First-principles data

compound; symmetry; method; result
Mo3Cr2; P4/mmm; r2SCAN; "unit-cell volume 139.8 Å³; number of atoms in the cell 10"
ordered Hf0.25Zr0.75Se2; P-4m2; PBEsol; "unit-cell volume (12 atoms) 278.2 Å³; volume per atom 23.18 Å³"